First-principles data

CaY2AlN in P4/mmm was studied in r²SCAN, where its solar-weighted absorptance of an optically thick sample equals 56 %, its luminous transmittance T_lum for a 10 nm thin film equals 25 %, its width of the hyperbolic region equals 0.00 eV and its mean interband ε″ (800–2500 nm) equals 15.